{"formula": "AgPd2AuSn2", "sg": "#164", "xc": "SevenNet-0 (machine-learned potential)", "unit cell volume (6 atoms) [Å³]": 112.3}